DFT results

We ran DFT (r2SCAN) on RbCsBr2 (R-3m) and found that its formation energy is -2.10 eV atom⁻¹.
When NiPd (C2/m, monoclinic) is calculated with DFT (r2SCAN), the formation energy is 0.03 eV atom⁻¹.
When LiIr2Si (Fm-3m, cubic) is calculated with hybrid DFT (HSE06), the formation energy is -0.85 eV atom⁻¹.
We ran r2SCAN+D3(BJ) on BaSr4N2Te2 (C2/m, monoclinic) and found that its formation energy is -1.25 eV atom⁻¹.
When ZnV2O6 (C2/c, monoclinic) is calculated with DFT (r2SCAN), the formation energy is -2.28 eV atom⁻¹.
When LaPd2Cd (R-3m, rhombohedral) is calculated with optB86b-vdW, the formation energy is -0.67 eV atom⁻¹.
When scheelite-type DyNbO4 is calculated with DFT (r2SCAN), the formation energy is -3.48 eV atom⁻¹.
When Sr2PdSn6 (P-3m1, trigonal) is calculated with DFT (r2SCAN), the formation energy is -0.48 eV atom⁻¹.
When HfNiPd2 (P4/mmm, tetragonal) is calculated with DFT (r2SCAN), the formation energy is -0.69 eV atom⁻¹.
We ran BEEF-vdW on CaAg2S4 (I41/a, tetragonal) and found that its formation energy is -0.52 eV atom⁻¹.
We ran DFT (r2SCAN) on pyrochlore La2Ce2O7 and found that its formation energy is -3.69 eV atom⁻¹.
We ran DFT (r2SCAN) on Pd3Ga2 (P-3m1) and found that its formation energy is -0.56 eV atom⁻¹.
We ran hybrid DFT (HSE06) on CaYSe2 (P4/mmm, tetragonal) and found that its formation energy is -2.07 eV atom⁻¹.
When Cs2LiGeBr5 (Cmc21, orthorhombic) is calculated with r2SCAN+rVV10, the formation energy is -1.49 eV atom⁻¹.
When NbAu4 (I4/mmm) is calculated with SevenNet-l3i5 (machine-learned potential), the formation energy is -0.07 eV atom⁻¹.
When SrMgNi(PO4)2 (P-1) is calculated with r2SCAN+U, the formation energy is -2.74 eV atom⁻¹.
When La2Mn2C3 (C2/m) is calculated with DFT (r2SCAN), the formation energy is -0.20 eV atom⁻¹.
When Eu2ScSbO6 (Fm-3m, cubic) is calculated with DFT (r2SCAN), the formation energy is -2.89 eV atom⁻¹.
We ran DFT (LDA) on Ca5PdCd4 (P4/mmm) and found that its formation energy is -0.45 eV atom⁻¹.
When Y2RuTe (R-3m, rhombohedral) is calculated with DFT (PBEsol), the formation energy is -0.61 eV atom⁻¹.
When AcRhTeO6 (P312, trigonal) is calculated with DFT (r2SCAN), the formation energy is -1.93 eV atom⁻¹.
When Sr2Pt2Sb (Immm) is calculated with r2SCAN+rVV10, the formation energy is -1.01 eV atom⁻¹.
We ran r2SCAN-L on HfAu (P4/nmm, tetragonal) and found that its formation energy is -0.51 eV atom⁻¹.
When KBaYB6O12 (R3, rhombohedral) is calculated with DFT (r2SCAN), the formation energy is -2.87 eV atom⁻¹.